trigonal BaSnWO6 [P312] was studied in DFT (PBEsol), where its Debye temperature from elastic constants equals 312.7 K. NaO<sub>2</sub>Cl [C2/c, no. 15] was studied in DFT (PBEsol), where its Debye temperature from elastic constants equals 289.3 K. Within PET-OMat-S (machine-learned potential), Cr<sub>5</sub>FeIr<sub>2</sub>N<sub>2</sub> [I4/mmm, no. 139] is found to have a Debye temperature from elastic constants of 506.4 K. In the lab, KCN (NaCl structure, Fm-3m) at ambient pressure shows a Debye temperature of 123 K (from elastic constants, from measured elastic constants). KCN [Cc, no. 9] (at 0.5 GPa) was studied in DFT (PBEsol), where its Debye temperature from elastic constants equals 166.6 K. Cd<sub>3</sub>PbSe<sub>4</sub> [Pm-3m, no. 221] was studied in PET-OMat-S (machine-learned potential), where its Debye temperature from elastic constants equals 219.7 K. MgLa<sub>2</sub> [I4/mmm, no. 139] was studied in r2SCAN meta-GGA, where its Debye temperature from elastic constants equals 186.9 K. Ta2CoZn [P4/mmm] was studied in HSE06 hybrid DFT, where its Debye temperature from elastic constants equals 313.7 K. Within DFT (PBEsol), Lu<sub>3</sub>ZrAs<sub>4</sub> [Cmmm, no. 65] (on the lattice of Y3ZrAs4) is found to have a Debye temperature from elastic constants of 304.5 K. Within HSE12s, TaNiPdAu [F222, no. 22] is found to have a Debye temperature from elastic constants of 266.1 K. Within DFT (PBEsol), KHfS2 [R-3m] is found to have a Debye temperature from elastic constants of 323.3 K. Within r2SCAN meta-GGA, Y<sub>2</sub>Cr<sub>3</sub>FeCo<sub>2</sub>C<sub>2</sub> [Fmmm, no. 69] (remark: not the ground state; doubtful) is found to have a Debye temperature from elastic constants of 423.1 K. In2PAs [P21/m] was studied in GFN1-xTB (tight binding), where its Debye temperature from elastic constants equals 190.8 K. Within DFT (PBEsol), SnPtS<sub>4</sub> [Imma, no. 74] is found to have a Debye temperature from elastic constants of 267.8 K and a hole eff. mass (directional harmonic avg.) of 0.637 m_0. In experiments on SiO2 (alpha-quartz, P3121), the Debye temperature is 572 K (single crystal, 298 K, from elastic constants). Within DFT (PBEsol), SiO<sub>2</sub> [Ama2, no. 40] is found to have a Debye temperature from elastic constants of 492.9 K. Sc2In2GaN5 [C2/m] was studied in DFT (PBEsol), where its Debye temperature from elastic constants equals 614.8 K. Within DFT (PBEsol), TiNiAl<sub>6</sub> [C2/m, no. 12] is found to have a Debye temperature from elastic constants of 476.3 K. BeCd<sub>3</sub>STe<sub>3</sub> [R3m, no. 160] was studied in DFT (PBEsol), where its Debye temperature from elastic constants equals 195.4 K. CoTe [P6<sub>3</sub>/mmc, no. 194] was studied in DFT (PBEsol), where its Debye temperature from elastic constants equals 327.8 K. BiGaF<sub>6</sub> [R-3, no. 148] was studied in r2SCAN meta-GGA, where its Debye temperature from elastic constants equals 256.2 K. Within DFT (PBEsol), Fe3Ga2Si4 [Cmcm] is found to have a Debye temperature from elastic constants of 592.0 K. Within r2SCAN meta-GGA, Ag<sub>3</sub>NbS<sub>3</sub>Se [R3m, no. 160] is found to have a Debye temperature from elastic constants of 176.5 K. Ag<sub>2</sub>ZnBr<sub>4</sub> [I-4, no. 82] was studied in DFT (PBEsol), where its Debye temperature from elastic constants equals 118.2 K. Within DFT (PBEsol), CaIn<sub>3</sub> [Pm-3m, no. 221] is found to have a Debye temperature from elastic constants of 223.8 K. Li<sub>2</sub>Ba<sub>7</sub>Cd<sub>2</sub>P<sub>12</sub>O<sub>40</sub> [P-1, no. 2] was studied in DFT (PBEsol), where its Debye temperature from elastic constants equals 324.2 K. Rb<sub>4</sub>CdZnSn<sub>2</sub> [C2/m, no. 12] was studied in SG4, where its Debye temperature from elastic constants equals 126.4 K. MgLi<sub>2</sub>SiS<sub>4</sub> [I-42m, no. 121] was studied in DFT-LDA, where its Debye temperature from elastic constants equals 367.7 K. Within DFT (PBEsol), CaAgPO<sub>4</sub> [I-4, no. 82] is found to have a Debye temperature from elastic constants of 197.1 K. Within DFT (PBEsol), ordered Sc<sub>0.5</sub>In<sub>0.5</sub>N [R3m, no. 160] is found to have a Debye temperature from elastic constants of 410.6 K. In<sub>2</sub>GaBAs<sub>4</sub> [Pmm2, no. 25] was studied in DFT (PBEsol), where its Debye temperature from elastic constants equals 300.0 K. YSc<sub>3</sub>Cu<sub>4</sub>Si<sub>4</sub> [C2/m, no. 12] was studied in PET-OMat-S (machine-learned potential), where its Debye temperature from elastic constants equals 470.6 K. RhPtAg [P2/m, no. 10] (1 + 1 superlattice) was studied in HSE06 hybrid DFT, where its Debye temperature from elastic constants equals 285.4 K. PtRu [R-3m] was studied in DFT (PBEsol), where its Debye temperature from elastic constants equals 418.4 K.